First-principles data

Crystal; Space group; Case; Method; net spin magnetisation per cell [μB]; Maximum local spin moment [μB]
Si5CGe4; No. 82; vanadium-on-Si substitution (next to 1 C), site fraction 1/15; LDA; 1; 0.855